Calculated properties

formula, space group, method, result
TiNbZr4Zn6, I4/mmm, DFT-HSE06, cell volume 422.1 Å³; number of formula units Z 2
TaV3Ir2Co4, Cmmm, DFT-PBEsol, cell volume 493.1 Å³; number of formula units Z 4
cubic BaZrO3, Pm-3m, r²SCAN+rVV10, cell volume 73.85 Å³; number of formula units Z 1
Nb3Mo3Al2, R32, DFT-r2SCAN, cell volume (hexagonal axes) 389.6 Å³; number of atoms in the cell 24; volume per atom 16.23 Å³